Nb2O2IBr3 in P1 by optB88-vdW → volume per atom 24 A^3/atom
CsBrF6 in R-3, n-type conduction by HSE06 with spin–orbit coupling (remark: The electrons are so heavy that they may hop rather than move in bands, which the calculation assumes) → largest ratio of power factor to scattering time at 300 K 8.9 ×10¹⁰ W/(m K² s), largest ratio of power factor to scattering time at 600 K 6.4 ×10¹⁰ W/(m K² s), largest ratio of power factor to scattering time at 900 K 4.8 ×10¹⁰ W/(m K² s)
Ba2PtAuIn4 in Amm2 by DFT (r2SCAN) → reflectance at 450 nm 50 %, reflectance at 550 nm 53 %, reflectance at 633 nm 52 %, reflectance at 650 nm 53 %
NH4AuBr3 in Pmc2_1 by r2SCAN+rVV10 → shear modulus G 8.3 GPa, elastic modulus (E) 22.1 GPa, Poisson ratio 0.33, mass density 4.77 g/cm^3, bulk modulus of elasticity 19.5 GPa, universal anisotropy factor A_U 6.0
Sn2(BF4)F3 in Pnma by r2SCAN+rVV10 → minimum B–F interatomic distance 1.40 Å, minimum Sn–F interatomic distance 2.10 Å
(100)-oriented Cr3Al surface in Pm-3n, terminated by half a layer of Cr over Cr2Al by DFT (r2SCAN) → μ_loc (topmost Cr atoms) 3.51 μ_B
Ca3Mg2Cu2Sb4 in P-3m1, at a temperature of 600 K by r2SCAN+rVV10 → κ_lat (a axis) 1.8 W/m·K, LTC along the b-axis 1.8 W/m·K, lattice thermal conductivity κ_l in the c direction 0.86 W/m·K
Mg14ZrBi in P-6m2 by DFT (r2SCAN) → minimum Mg–Zr interatomic distance 3.12 Å, smallest magnesium–magnesium separation d_min 3.13 Å, minimum Mg–Bi interatomic distance 3.19 Å
SiGe in P-6m2 by hybrid DFT (HSE06) → calculated direct band gap 1.169 eV
KTl2UCl6 in C2/m by r2SCAN+U → mean Bader charge on potassium atoms 0.87 e, mean Bader charge on thallium atoms 0.78 e, mean Bader charge on uranium atoms 2.13 e, mean Bader charge on chlorine atoms -0.76 e
BaMg9Ga3 in C2/m by DFT (r2SCAN) → real permittivity ε′ at 633 nm -21, Im(ε) at 633 nm 22
TlSrTiCl6 in Cc by r2SCAN+U+rVV10 → magnetization 0.050 T
C12H13B2N in P-1 by r2SCAN+rVV10 → EFG V_zz (N) -2.02 ×10²¹ V/m², nitrogen electric field gradient (EFG) asymmetry parameter 0.11, magnitude of the N quadrupole coupling constant 1.00 MHz, highest N NQR frequency 0.777 MHz
TmCrF6 in Fm-3m by r2SCAN+U (remark: 4f moments left out) → maximum local magnetic moment 2.41 μ_B, magnetization 0.00 T, FM stabilisation energy against the most favourable competing order -1 meV per magnetic atom
HgAg4 in Immm by DFT (r2SCAN) (remark: doubtful) → average nearest-neighbor distance ⟨d_NN⟩ 2.881 Å, cell parameter a 2.958 Å, b-axis length 4.146 Å, lattice parameter c 14.80 Å
CaMn2Cl6 in C2/m by r2SCAN+U+rVV10 shifted to the HSE06 gap → E_onset (direct absorption, α = 1/μm) 5.76 eV, calculated blueshift of the absorption onset from the bandgap 0.85 eV, E_onset (direct absorption, α = 10/μm) 6.49 eV, direct optical absorption coefficient α at λ = 589 nm 0.00 per μm, maximum theoretical PV efficiency for a 0.5-micrometer-thick absorber (direct absorption only) 0.0 %
Ca7NbSi2N9 in P2_1/m, valence-band holes by r2SCAN with spin–orbit coupling → Seebeck coefficient α for a doping density of 1e+18/cm³ at 600 K 693 μV/K, Seebeck coefficient α for a doping density of 1e+19/cm³ at 600 K 495 μV/K, Seebeck coefficient α for a doping density of 1e+20/cm³ at 600 K 299 μV/K, Seebeck coefficient α for a doping density of 1e+21/cm³ at 600 K 121 μV/K
Pt2SnS3 in P-3m1 by DFT (r2SCAN) → mass density 8.57 g/cm^3
Ba2Mg2As2O in C2/m by DFT (r2SCAN) → static relative permittivity 22
antiperovskite Pr3InN in Pm-3m by r2SCAN+rVV10 → C11 165 GPa, C12 37.8 GPa, C44 50.8 GPa
Zn3S2Se in I-4m2, biaxial ε_∥ = -0.5%, (100) plane by mBJ → calculated energy band gap 3.3 eV
Na2PuSn3Se6 in C2/m by hybrid DFT (HSE06) (remark: HSE06 closes the semilocal gap, though in our runs on magnetic salts it nearly always widened so narrow a gap, so its electrons may have settled in another state) → calculated energy band gap 0.0 eV
C15 LaRh2 in Fd-3m by MS2 → ΔE_f -0.7 eV/atom
amorphous SiO2/largely crystalline HfO2 with an oxide layer of 75% Ba and 25% Sr by DFT (r2SCAN) (remark: a learned potential made the glass) → shift in threshold voltage -1.369 V, added stack thickness Δt 2.965 Å, energy per cation with respect to the bulk crystalline oxide -1.360 eV
Ca5Ge3O11 in P-1, point defect O(i), in the growth limit that most favours this defect by r2SCAN with HSE06 band edges → defect formation energy with E_F halfway between the VBM and CBM 1.64 eV
La2NCl3 in Ibam, n-type conduction by HSE06 with spin–orbit coupling → largest ratio of power factor to scattering time at 300 K 11 ×10¹⁰ W/(m K² s), largest ratio of power factor to scattering time at 600 K 26 ×10¹⁰ W/(m K² s), largest ratio of power factor to scattering time at 900 K 36 ×10¹⁰ W/(m K² s)
V5Ru6Pt in Immm by DFT (r2SCAN) → ρλ product along the least favorable axis 26.6 ×10⁻¹⁶ Ω m²
CaS2 in Immm by DFT-PBEsol → lowest optical phonon frequency at Γ (imaginary shown as negative) 127.9 cm-1
PtAg3 in Pm-3m, under 8 GPa by DFT (LDA) → calculated energy band gap 0.0 eV
Fe6Co2MnNi in P4mm by hybrid DFT (HSE06) (remark: doubtful: the cell isn't fully relaxed) → electronic DOS in a window of about ±0.2 eV centered on the Fermi energy 0.298 states/eV per atom, spin polarisation of the electronic states near the Fermi level -23.07 %, maximum spin magnetic moment on a single atom 3.591 μ_B
Pt2InTe3 in P-3m1 by r2SCAN+rVV10 → plasma energy ħω_p 3.02 eV, square root of the mean-square Fermi velocity 5.68 ×10⁵ m/s, product of electrical resistivity ρ and carrier mean free path λ 33.4 ×10⁻¹⁶ Ω m², lowest plasma frequency ω_p 2.48 eV, max. plasma freq. 3.26 eV, product of resistivity and electron mean free path along the most favourable axis 28.7 ×10⁻¹⁶ Ω m²
TaW3 in Fm-3m by DFT (r2SCAN) → Ta-projected ⟨ω_ph⟩ 166 cm-1, W-projected ⟨ω_ph⟩ 161 cm-1